Task: estimate the DFT (PBE) result for rutile TiO2 (P42/mnm).
Answer: conventional cell volume (6 atoms) 64.07 Å³

Task: estimate the DFT (PBEsol) result for TiWZn4 (F-43m).
Answer: conventional cell volume (24 atoms) 330.2 Å³

Q: What does hybrid DFT (HSE06) give for AlCOY (P63mc)?
A: The conventional cell volume (Z = 2) is 106.3 Å³.

Q: What does PET-OMat-S (machine-learned potential) give for AlCuNiZn (F-43m)?
A: The conventional cell volume is 199.9 Å³ and the number of atoms in the cell is 16.